DFT results

- intermetallic Hf₄FeAl (P4/mcc, #124): r2SCAN DOS at E_F with SOC 0.73 per eV per atom, cohesive energy including spin-orbit coupling 5.54 eV per atom
- barium copper ruthenium oxide BaCuRuO₅ (P-1, #2): r2SCAN volume 12.9 Å³/atom